{"formula": "Sr2Ca3Au2", "sg": "#12", "xc": "r2SCAN", "shortest Ca–Au bond length [Å]": 3.03, "shortest Sr–Au bond length [Å]": 3.24}
{"formula": "Ag2TiSe3", "sg": "#36", "case": "at the lattice parameters of Ag2SnSe3", "xc": "PBEsol", "average nearest-neighbor distance [Å]": 2.489, "average distance from the Ti site to its 4 nearest neighbors [Å]": 2.441}
{"formula": "ScCuIn2", "sg": "#139", "case": "(116) surface plane", "xc": "r²SCAN+rVV10", "vacuum work function [eV]": 4.17}
{"formula": "Bi2Fe0.5Al3.5O9", "sg": "Pbam", "case": "random alloy", "xc": "r²SCAN+U", "ΔE_mix [meV per atom]": 5.5, "enthalpic interaction parameter [eV per shared site]": 0.188, "net spin moment ms [μ_B/atom]": 0.00, "ρ [g cm⁻³]": 6.23, "relative volume deviation from Vegard's law [%]": 0.0}
{"formula": "Ni6BAs2", "sg": "P-62m", "xc": "r2SCAN", "bare intraband plasma frequency ħω_p [eV]": 3.69, "minimum unscreened ħω_p over polarizations [eV]": 3.01, "lowest bulk plasmon energy [eV]": 21.31, "solar absorptance at zero transmittance [%]": 42, "light transmittance τv of a 10 nm layer [%]": 19, "width of the hyperbolic region [eV]": 0.00}
{"formula": "Sc2MgPt9", "sg": "#123", "xc": "r2SCAN", "volume-normalized absorption cross section of a small nanosphere in water (400–700 nm) [μm²/μm³]": 8.4, "volume-normalized absorption cross section of a small nanosphere in water (700–1350 nm) [μm²/μm³]": 5.3}
{"formula": "La2Ir4BiSb3", "sg": "#115", "xc": "r2SCAN", "PDOS(EF) of lanthanum 5d orbitals per eV per atom of La": 0.67, "PDOS(EF) of lanthanum 4f orbitals per eV per atom of La": 0.12, "PDOS(EF) of iridium 5d orbitals per eV per atom of Ir": 0.53, "PDOS(EF) of bismuth 6s orbitals per eV per atom of Bi": 0.064, "PDOS(EF) of bismuth 6p orbitals per eV per atom of Bi": 0.20, "PDOS(EF) of antimony 5s orbitals per eV per atom of Sb": 0.037}
{"formula": "Ga3Al3P5As", "sg": "P3m1", "xc": "HSE06", "computed energy band gap [eV]": 2.07}
{"formula": "Nb3Al2", "sg": "P4/mbm", "case": "at 10 GPa", "xc": "MS-PBEl", "R(589 nm) [%]": 52.44, "n(589 nm)": 3.669, "extinction coefficient at 589 nm": 3.010, "n(193 nm)": 1.516, "extinction coefficient at 193 nm": 1.748}
{"formula": "KSnAs", "sg": "P63mc", "case": "+2% biaxial strain in the (10-10) plane, other dimensions held", "xc": "HSE06@PBE", "computed min. direct gap [eV]": 0.565}
{"formula": "Gd3CmZr4O14", "sg": "#166", "xc": "r2SCAN", "Vzz(Gd) [×10²¹ V/m²]": -20.9, "ηQ(Gd)": 0.04, "unsigned quadrupole coupling constant (QCC) of Gd [MHz]": 643, "Gd NQR frequency ν_NQR (highest line) [MHz]": 321}
{"formula": "SrPdGa", "sg": "P63/mmc", "xc": "r2SCAN", "ωp [eV]": 5.42, "r.m.s. Fermi speed [×10⁵ m/s]": 6.87, "ρλ [×10⁻¹⁶ Ω m²]": 12.3, "ωp,min [eV]": 3.97, "highest plasma frequency ωp in any direction [eV]": 6.01, "electrical resistivity times electron mean free path (ρ·λ) for transport along the best axis [×10⁻¹⁶ Ω m²]": 10.3}